{"formula": "NiFeHfSi₂", "sg": "#66", "xc": "DFT (r2SCAN)", "unit cell volume (20 atoms) [Å³]": 265.7}
{"formula": "EuNa₃F₇", "sg": "#8", "xc": "DFT (r2SCAN)", "unit cell volume (Z = 2) [Å³]": 315.3}
{"formula": "Zn₃SeTe₂", "sg": "#12", "xc": "DFT (LDA)", "unit cell volume (24 atoms) [Å³]": 501.6}
{"formula": "AlIn₃N₂Sb₂", "sg": "#35", "xc": "rev-vdW-DF2", "unit cell volume [Å³]": 367.4, "number of formula units Z": 2, "volume per atom [Å³]": 22.96}
{"formula": "Cd₄HfSc₃", "sg": "#123", "xc": "DFT-PBEsol", "unit cell volume [Å³]": 167.2, "number of formula units Z": 1, "volume per atom [Å³]": 20.91}
{"formula": "Na₂TeCl₄I₂", "sg": "#87", "xc": "r2SCAN-L", "unit cell volume (Z = 2) [Å³]": 580.7}
{"formula": "Ge₂Si₃O₁₀", "sg": "#5", "xc": "MACE-MPA-0 (machine-learned potential)", "unit cell volume [Å³]": 663.5, "number of formula units Z": 2}
{"formula": "Ti₂Hf₂CN₃", "sg": "#47", "xc": "DFT-PBEsol", "unit cell volume (8 atoms) [Å³]": 84.85}
{"formula": "TiHfGe₂O₈", "sg": "#121", "xc": "DFT-PBEsol", "unit cell volume [Å³]": 242.0, "number of formula units Z": 2}
{"formula": "Y₅LaCa₂Te₈", "sg": "#166", "xc": "r2SCAN+rVV10", "unit cell volume (hexagonal axes) [Å³]": 1452, "number of atoms in the cell": 48}
{"formula": "Co₂CaSi₂", "sg": "#139", "xc": "DFT (r2SCAN)", "unit cell volume [Å³]": 147.8, "number of formula units Z": 2, "volume per atom [Å³]": 14.78}
{"formula": "AlKF₄", "sg": "#127", "xc": "PET-MAD-S 1.6 (machine-learned potential)", "unit cell volume (12 atoms) [Å³]": 155.7}
{"formula": "ZnSnO2", "sg": "P4mm", "xc": "MACE-MPA-0+D3(BJ) (machine-learned potential)", "unit cell volume (Z = 1) [Å³]": 66.01, "volume per atom [Å³]": 16.50}
{"formula": "HfBa₂Si₂O₈", "sg": "#100", "xc": "DFT (r2SCAN)", "unit cell volume (26 atoms) [Å³]": 394.2, "volume per atom [Å³]": 15.16}
{"formula": "La₃SrRb₃Se₇", "sg": "#160", "xc": "r2SCAN+rVV10", "unit cell volume (hexagonal axes, 42 atoms) [Å³]": 1402}
{"formula": "PbHg3ZnS5", "sg": "R3m", "xc": "HSE12s+SOC", "unit cell volume (hexagonal axes) [Å³]": 781.4, "number of formula units Z": 3}
{"formula": "ordered Ta₀.₅Nb₀.₅N", "sg": "#44", "xc": "DFT (r2SCAN)", "unit cell volume (8 atoms) [Å³]": 86.60, "volume per atom [Å³]": 10.83}
{"formula": "AlInPAs", "sg": "#160", "xc": "PET-MAD-S 1.6 (machine-learned potential)", "unit cell volume (hexagonal axes) [Å³]": 291.4, "number of atoms in the cell": 12}
{"formula": "ordered CdSe₀.₅Te₀.₅", "sg": "#31", "xc": "DFT-PBEsol", "unit cell volume (8 atoms) [Å³]": 248.8}
{"formula": "Pt₂Sc₂Ba", "sg": "#139", "xc": "DFT (r2SCAN)", "unit cell volume [Å³]": 244.0, "number of atoms in the cell": 10, "volume per atom [Å³]": 24.40}
{"formula": "CrRb₂Cl₄", "sg": "#139", "xc": "MACE-MPA-0 (machine-learned potential)", "unit cell volume (Z = 2) [Å³]": 415.5, "volume per atom [Å³]": 29.68}
{"formula": "BaLi", "sg": "#221", "xc": "DFT (r2SCAN)", "unit cell volume [Å³]": 88.46, "number of atoms in the cell": 2, "volume per atom [Å³]": 44.23}
{"formula": "Tl2KVF6", "sg": "Fm-3m", "xc": "DFT-PBEsol", "unit cell volume [Å³]": 685.2, "number of atoms in the cell": 40, "volume per atom [Å³]": 17.13}
{"formula": "ZnHg₂SnTe₄", "sg": "#115", "xc": "HISS+SOC", "unit cell volume (8 atoms) [Å³]": 282.0, "volume per atom [Å³]": 35.25}